{"compound": "BiTeI", "space_group": "Pmmn", "method": "rev-vdW-DF2", "unit cell volume [Å³]": 233.6, "number of formula units Z": 2}
{"compound": "In4PAs3", "space_group": "Pmm2", "method": "GFN1-xTB (tight binding)", "unit cell volume (8 atoms) [Å³]": 221.4}
{"compound": "BaCaMgN2", "space_group": "P3m1", "method": "DFT (PBEsol)", "unit cell volume [Å³]": 88.55, "number of formula units Z": 1}
{"compound": "Na4PaNp3Se8", "space_group": "R-3m", "method": "r²SCAN+rVV10", "unit cell volume (hexagonal axes) [Å³]": 1258, "number of formula units Z": 3}
{"compound": "NaCl-type ScP", "method": "PET-MAD-S 1.6 (machine-learned potential)", "unit cell volume (Z = 4) [Å³]": 151.0}
{"compound": "LiBaIrH6", "space_group": "F-43m", "method": "DFT (PBEsol)", "unit cell volume [Å³]": 435.8, "number of atoms in the cell": 36}
{"compound": "fluorite-type AuGa2", "method": "DFT (PBEsol)", "unit cell volume (12 atoms) [Å³]": 225.1}
{"compound": "TlBaSnTaO6", "space_group": "F-43m", "method": "HSE06 hybrid DFT", "unit cell volume (Z = 4) [Å³]": 544.4}
{"compound": "rock-salt SnTe", "method": "MACE-MPA-0 (machine-learned potential)", "unit cell volume [Å³]": 261.8, "number of atoms in the cell": 8}
{"compound": "LaRuIrAs2", "space_group": "I-4m2", "method": "r²SCAN+SOC", "unit cell volume (10 atoms) [Å³]": 194.6}
{"compound": "CoPtRh3Al3", "space_group": "P4mm", "method": "MS-PBEl", "unit cell volume (8 atoms) [Å³]": 104.9}
{"compound": "BaYMn4P4", "space_group": "P4/mmm", "method": "r2SCAN meta-GGA", "remark": "doubtful", "unit cell volume (Z = 1) [Å³]": 166.6}